{"formula": "NiPdH", "sg": "P4/mmm, tetragonal", "xc": "DFT-r2SCAN", "maximum on-site magnetic moment [μB]": 0.66, "magnetisation μ0M [T]": 0.29, "magnitude of the spin polarization at the Fermi level [%]": 74, "E(lowest non-FM order) − E(FM) [meV per magnetic atom]": 4}